| compound | space group | theory | calculated band gap [eV] |
|---|---|---|---|
| Cu8Ti15GeO40 | P1, No. 1 | hybrid DFT (HSE06) | 3.49 |